Computed values

When AgCuIn (No. 107) is calculated with PET-MAD-S 1.6 (machine-learned potential), the volume is 17 Å³/atom.

We ran DFT (PBEsol) on NbMoCu3Al3 (Pmm2) (+2.4% uniaxial strain along [001]) and found that its volume is 14 Å³/atom.

When LaFe2SnO6 (No. 1) is calculated with hybrid DFT (HSE06), the theoretical band gap is 1.7 eV.

When ordered MgIn0.8Al0.2 (No. 123) is calculated with DFT (r2SCAN), the width of hyperbolic range is 0.00 eV and the mean interband ε2 from 800 to 2500 nm is 36.